[HSE12s] Ta₂W₂Mo in I4mm, No. 107: density of states within about 0.2 eV of the Fermi level = 0.478 states/eV per atom
[PBEsol] Hf3ZrC2N2 in P4mm, on the lattice of Hf3TiC2N2: density of states within about 0.2 eV of the Fermi level = 0.193 states/eV per atom
[HSE06] B20 PtAl in P213, -2.4% uniaxial strain along [001]: density of states within about 0.2 eV of the Fermi level = 0.148 states/eV per atom, energy relative to the unstrained cell = 6.202 meV/atom, uniaxial stress, positive in tension = -6.074 GPa
[rMS-RPBEl] ScMoO₂(10-10) slab in R-3m, No. 166, slab thickness = 3.5 Å: density of states within about 0.2 eV of the Fermi level = 0.656 states/eV per atom
[r²SCAN+rVV10] SbSe in C2/m, No. 12, 2D sheet, layer count 3: density of states within about 0.2 eV of the Fermi level = 0.051 states/eV per atom
[r2SCAN] HfNiP in P6₃/mmc, No. 194: density of states within about 0.2 eV of the Fermi level = 0.466 states/eV per atom, Drude plasma energy (mean over directions) = 4.420 eV, Drude plasma energy (in the basal plane) = 4.192 eV, Drude plasma energy (along c) = 4.844 eV, resistivity times mean free path, ρλ (mean over directions) = 12.95 10⁻¹⁶ Ω m², resistivity times mean free path, ρλ (in the basal plane) = 13.80 10⁻¹⁶ Ω m²
[EV93] Fe₂Pt(001) slab in I4₁/amd, No. 141, slab thickness = 11.3 Å: density of states within about 0.2 eV of the Fermi level = 0.907 states/eV per atom, spin polarisation near the Fermi level = -74.42 %, largest spin moment on one atom = 3.010 μB
[r2SCAN] CrB-type NbB in Cmcm, No. 63, under biaxial strain of -0.8% in the (001) plane: density of states within about 0.2 eV of the Fermi level = 0.221 states/eV per atom, mean Fermi velocity = 6.250 10⁵ m/s, energy relative to the unstrained cell = 2.730 meV/atom, mean in-plane stress, positive in tension = -4.893 GPa
[PBEsol] MgTiAu₂Si₂ in P-6m2, No. 187: density of states within about 0.2 eV of the Fermi level = 0.427 states/eV per atom, spin polarisation near the Fermi level = 15.61 %, shear modulus (Hill average) = 62.86 GPa, Young's modulus (Hill average) = 161.5 GPa, elastic constant C11 = 236.0 GPa, elastic constant C12 = 121.3 GPa
[rev-vdW-DF2] ZrNi₆Zn in P-6m2, No. 187: density of states within about 0.2 eV of the Fermi level = 1.110 states/eV per atom, spin polarisation near the Fermi level = -10.00 %, largest spin moment on one atom = 0.047 μB
[rev-vdW-DF2] TaMo₄S₁₀ in Cm, No. 8, 2D sheet, 1 monolayer: density of states within about 0.2 eV of the Fermi level = 0.236 states/eV per atom
[HSE06] WB2 in R-3m: density of states within about 0.2 eV of the Fermi level = 0.241 states/eV per atom
[optPBE-vdW] PuOBr in P4/nmm (remark: doubtful): density of states within about 0.2 eV of the Fermi level = 2.014 states/eV per atom, spin polarisation near the Fermi level = 100 %
[vdW-DF2] MgZrNi2 in Fm-3m: density of states within about 0.2 eV of the Fermi level = 0.743 states/eV per atom, mean Fermi velocity = 4.415 10⁵ m/s
[HSE06] La2YBiTe2 in Imm2, +1.2% uniaxial strain along [001]: density of states within about 0.2 eV of the Fermi level = 0.438 states/eV per atom, energy relative to the unstrained cell = 0.797 meV/atom, uniaxial stress, positive in tension = 0.632 GPa
[LDA] V₄Cr in I4/m, No. 87: density of states within about 0.2 eV of the Fermi level = 1.439 states/eV per atom
[HSE06] Ag4In3Sn3 in P3m1: density of states within about 0.2 eV of the Fermi level = 0.263 states/eV per atom
[WC] PtAgCuAl in Pmmm, No. 47: density of states within about 0.2 eV of the Fermi level = 0.377 states/eV per atom, mean Fermi velocity = 6.976 10⁵ m/s
[LDA] TiMoNiAl in F-43m, No. 216: density of states within about 0.2 eV of the Fermi level = 1.120 states/eV per atom, mean Fermi velocity = 2.346 10⁵ m/s
[PBEsol+SOC] TiPd₂In in Fm-3m, No. 225: density of states within about 0.2 eV of the Fermi level = 0.847 states/eV per atom, mean Fermi velocity = 2.903 10⁵ m/s
[PBEsol] D019 Co₃Pt(0001) slab, slab thickness = 4.1 Å: density of states within about 0.2 eV of the Fermi level = 1.041 states/eV per atom, spin polarisation near the Fermi level = -65.09 %, largest spin moment on one atom = 1.845 μB
[HSE12s] Mg₂PtPd₃ in Cmmm, No. 65, (001)-plane biaxial strain: +2.25%, cell clamped out of plane: density of states within about 0.2 eV of the Fermi level = 0.274 states/eV per atom, energy relative to the unstrained cell = 12.28 meV/atom, mean in-plane stress, positive in tension = 5.376 GPa
[PBEsol] YPdP in P6₃/mmc, No. 194, under biaxial strain of +1% in the (0001) plane: density of states within about 0.2 eV of the Fermi level = 0.360 states/eV per atom, energy relative to the unstrained cell = 3.262 meV/atom, mean in-plane stress, positive in tension = 2.668 GPa
[r²SCAN+rVV10] WSbBi in I4/mmm, No. 139, under uniaxial strain of -0.8% in the [001] direction: density of states within about 0.2 eV of the Fermi level = 0.423 states/eV per atom, energy relative to the unstrained cell = 0.418 meV/atom, uniaxial stress, positive in tension = -0.427 GPa